First-principles data

Cs2LuAgI6 [Fm-3m] was studied in DFT (PBEsol), where its unit cell volume equals 1634 Å³ and its number of atoms in the cell equals 40. tetragonal MnSrSbF [P4/nmm] was studied in r2SCAN meta-GGA, where its unit cell volume equals 176.9 Å³, its number of atoms in the cell equals 8 and its volume per atom equals 22.11 Å³. tetragonal BiPbO₂Br [I4mm] was studied in r2SCAN meta-GGA, where its unit cell volume (Z = 2) equals 207.5 Å³. monoclinic RhSc₂K₃O₆ [C2/m] was studied in r2SCAN meta-GGA, where its unit cell volume (24 atoms) equals 317.0 Å³. Within PBE+U, orthorhombic SnRuGd [Pnma] is found to have a unit cell volume (12 atoms) of 266.4 Å³. Ti3VGa2C2 [P3m1] was studied in r2SCAN meta-GGA, where its unit cell volume (Z = 1) equals 104.8 Å³. orthorhombic VCuCs₂O₄ [Cmc2₁] was studied in PBE+U, where its unit cell volume (Z = 4) equals 675.8 Å³ and its volume per atom equals 21.12 Å³. Within DFT (PBEsol), monoclinic SnSi₅C₆ [Cm] is found to have a unit cell volume (24 atoms) of 269.6 Å³ and a volume per atom of 11.23 Å³. Within HSE06 hybrid DFT, monoclinic GaZr₂O [Cm] is found to have a unit cell volume (Z = 2) of 126.3 Å³ and a volume per atom of 15.78 Å³. Within PET-OMAD-S (machine-learned potential), hexagonal Zr₆Ge₂Al [P6̄2m] is found to have a unit cell volume of 180.5 Å³, a number of formula units Z of 1 and a volume per atom of 20.06 Å³. Within MACE-MPA-0 (machine-learned potential), monoclinic Al₈Ga₂P₄Sb₅As [C2] is found to have a unit cell volume (40 atoms) of 1006 Å³. Within rev-vdW-DF2, hexagonal ReWTe₄ [P6̄m2] is found to have a unit cell volume (Z = 1) of 154.2 Å³.